DFT results

| formula | symmetry | theory | result |
|---|---|---|---|
| MgCaSi₂Ge | No. 6 | PET-OMAD-S (machine-learned potential) | volume of the conventional unit cell (10 atoms) 228.5 Å³ |
| Be₄SO₃ | No. 38 | r2SCAN+D3(BJ) | volume of the conventional unit cell (Z = 2) 140.4 Å³ |
| ordered BaAl₁.₅Ga₀.₅Se₄ | No. 6 | N12 | volume of the conventional unit cell (14 atoms) 398.4 Å³ |
| Mg6GaAl | P4/mmm | r2SCAN+SOC | volume of the conventional unit cell 163.1 Å³; number of formula units Z 1 |